DFT results

Formula	Symmetry	System	Functional	Remark	Result
orthorhombic LaAsSe	#64	-	r²SCAN+rVV10	-	average Bader charge of La 1.75 e; average Bader charge of As -0.54 e; average Bader charge of Se -1.21 e
rhombohedral Al4GaAg2	#166	-	r2SCAN	-	density of electronic states at ε_F 0.34 per eV per atom
monoclinic Sn4Pd2La3	#12	-	r2SCAN	-	ε_2^inter(0.5 eV) 41; ε_2^inter(0.75 eV) 25; ε_2^inter(1 eV) 30; ε_2^inter(1.25 eV) 20; ε_2^inter(1.5 eV) 19; ε_2^inter(2 eV) 14
tetragonal SnNi2Zr2	#136	-	r2SCAN	-	vibrational free energy F_vib at T = 50 K 28 meV/atom; vibrational free energy F_vib at T = 100 K 25 meV/atom; vibrational free energy F_vib at T = 200 K 6 meV/atom; vibrational free energy F_vib at T = 298 K -25 meV/atom; vibrational free energy F_vib at T = 600 K -161 meV/atom; vibrational free energy F_vib at T = 1000 K -402 meV/atom
orthorhombic Fe2Sr3O5	#71	-	HSE06	-	atomic volume 14 Å3/atom
monoclinic GaYCl4	#15	-	r²SCAN+rVV10	-	average atomic basin volume of yttrium from Bader analysis 13.9 Å³; average atomic basin volume of gallium from Bader analysis 28.6 Å³; average atomic basin volume of chlorine from Bader analysis 31.7 Å³
β-hafnium molybdate	-	at 300 K	r2SCAN	-	phonon frequency below which 50% of the heat is carried 50 1/cm; phonon frequency below which 90% of the heat is carried 390 1/cm
monolayer tungsten disulfide stacked on monolayer bismuth telluride	-	-	r²SCAN+rVV10 with HSE06 band edges	this method failed a lab check: barrier for holes	E_v(Bi2Te3) - E_v(WS2) 0.207 eV
hexagonal ordered Ta0.5Nb0.5Te2	#187	-	r²SCAN+rVV10	-	optical dielectric constant (real part, 633 nm) 13; Im(ε) at 633 nm 6.2
Tl3ReClF6	P4/mbm	-	r2SCAN	-	formation enthalpy -2.0 eV per atom
orthorhombic Ga4Rh5La2	#69	-	r2SCAN	-	occupation n_4s per Ga atom 1.1; occupied Ga 4s band center relative to the Fermi level -6.86 eV; occupation n_4p per Ga atom 2.0; occupied Ga 4p band center relative to the Fermi level -2.97 eV
tetragonal WNb2	#139	-	HSE06	-	formation enthalpy 0.0 eV per atom
monoclinic GaCuTeS	#9	-	r2SCAN	-	optical dielectric constant 9.73; lattice contribution to the static dielectric constant 2.49; refractive index n 3.12; birefringence 0.065; normal-incidence reflectivity from ε_∞ 0.265; high-frequency polarizability α_∞ 16.1 Å³ per formula unit
ordered Hf0.5Zr0.5O2	#7	La–Sc complex (La_Zr–Sc_Hf), an ordered alloy	HSE06	-	total magnetic moment in charge state 0 0 μB; total magnetic moment in charge state -2 0 μB
tetragonal SnMg2SiAs4	#82	As vacancy defect	HSE06	-	trap level E_t − E_v (+1/0) 0.88 eV; trap depth E_c − E_t (+1/0) 1.01 eV; trap level E_t − E_v (0/−1) 1.10 eV; trap depth E_c − E_t (0/−1) 0.79 eV
orthorhombic ordered W0.75Mo0.25O3	#47	+0.8% biaxial strain in the (010) plane	PET-MAD-S 1.6 (machine-learned potential)	-	E_strain 2.064 meV/atom; half-trace of the in-plane stress tensor (compression negative) 3.042 GPa
Ba2HfZrO6	Fm-3m	-	r2SCAN	-	single-crystal elastic constant C11 329 GPa; single-crystal elastic constant C12 86.2 GPa; single-crystal elastic constant C44 94.9 GPa
NaLiPuO3	P21/m	-	r2SCAN	-	CBM effective mass 12.00 m_e
monoclinic C10H8CaF4O6	#15	-	r²SCAN+rVV10	-	density 1.66 g/cc
rhombohedral IrNa2TeO6	#146	-	r2SCAN	-	occupation n_2p per O atom 5.0; normalized first moment of the occupied O 2p projected density of states about the VBM -4.06 eV
cubic FeLuBa2O6	#225	-	r²SCAN+U	-	atomic volume 13 Å3/atom
D022 vanadium trialuminide (110)	#139	-	r2SCAN	-	surface energy 2.0 J m⁻²
monoclinic Ac2PrRb3S6	#12	-	r²SCAN+rVV10 shifted to the HSE06 gap	4f levels left out	photon energy at which the direct absorption coefficient reaches 1 μm⁻¹ 3.68 eV; calculated offset of the absorption onset above the band gap 0.18 eV; photon energy at which the direct absorption coefficient reaches 10 μm⁻¹ 3.84 eV; direct optical absorption coefficient α at λ = 589 nm 0.00 per μm; theoretical maximum power conversion efficiency of a 0.5 μm thick solar cell from direct absorption 0.7 %
trigonal B3P2Sb	#156	-0.5% biaxial strain in the (0001) plane	PBEsol	-	minimum optical phonon frequency ω_min at the Γ point (imaginary modes negative) 122.2 1/cm; directionally averaged lattice thermal conductivity κ_L at 300 K 155.2 W/(m K); phonon thermal conductivity perpendicular to the c-axis at 300 K 190.8 W/(m K); c-axis phonon thermal conductivity κ_ph at T = 300 K 83.89 W/(m K); average lattice thermal conductivity of the isotopically pure crystal at 300 K 178.5 W/(m K)